DFT results

We ran PBE with spin-orbit coupling, by independent particles and with the shift to HSE06's gap on TlLu(SO4)2 [R-3, no. 148] (gap: HSE06, wavelength: 589, thickness: 500) and found that its independent-particle electronic dielectric constant ε∞ with SOC is 3.11.